{"compound": "TiAuIn2", "space_group": "P4/mmm", "method": "r2SCAN", "unit cell volume [Å³]": 76.52, "number of atoms in the cell": 4, "volume per atom [Å³]": 19.13}
{"compound": "VMoCo2Si2", "space_group": "P-4m2", "method": "MACE-MPA-0 (machine-learned potential)", "unit cell volume (6 atoms) [Å³]": 84.26, "volume per atom [Å³]": 14.04}
{"compound": "Ga2SiS", "space_group": "I-42d", "method": "r2SCAN+D3(BJ)-ATM", "unit cell volume (16 atoms) [Å³]": 340.5, "volume per atom [Å³]": 21.28}
{"compound": "MnNa₆Br₈", "space_group": "#225", "method": "r2SCAN+U+rVV10", "unit cell volume (60 atoms) [Å³]": 1607}
{"compound": "Hf2InC", "space_group": "R3m", "method": "r2SCAN", "unit cell volume (hexagonal axes) [Å³]": 211.3, "number of atoms in the cell": 12, "volume per atom [Å³]": 17.61}
{"compound": "Hg4CdS5", "space_group": "P3m1", "method": "r2SCAN+rVV10", "unit-cell volume (20 atoms) [Å³]": 510.0}
{"compound": "Ti2Pd2GaSb", "space_group": "Pmm2", "method": "PBEsol", "remark": "doubtful: it relaxed to a cell whose proportions differ from the given one's by over 8%", "unit-cell volume (Z = 1) [Å³]": 109.1}
{"compound": "Pt₂MgCa₂", "space_group": "#71", "method": "r2SCAN", "cell volume V (Z = 2) [Å³]": 219.1, "volume per atom [Å³]": 21.91}